* La2CoCuGe2 in No. 187: PBEsol+DMFT electronic specific heat coefficient 15.426 mJ/(mol K²)
* Pd5In3 with 4 of 20 Pd atoms replaced by Cu and 6 of 12 In atoms by Ga: r²SCAN volume change on formation from the elements -12.0 %, enthalpy of formation from the elements -0.523 eV/atom, energy relative to the lowest-energy decomposition products 0.021 eV/atom